CdZn3Se4 (R3m)
functional: CAM-B3LYP
volume of the unit cell (hexagonal axes): 589.6 Å³
number of formula units Z: 3

C-type La$_{2}$O$_{3}$
functional: r²SCAN
volume of the unit cell: 1474 Å³
number of atoms in the cell: 80